First-principles data

Task: estimate the DFT-r2SCAN result for BaNa4O3 (Cc).
Answer: effective mass of electrons 0.41 m_e

Task: estimate the r²SCAN+rVV10 result for the Bi2Te2S(0001) (R-3m)/HfZrO4(001) (P21) [ferroelectric hafnia (100)] interface.
Answer: interface separation energy 0.33 J/m2, shortest interatomic distance across the interface 3.24 angstrom and interfacial dipole shift -0.50 eV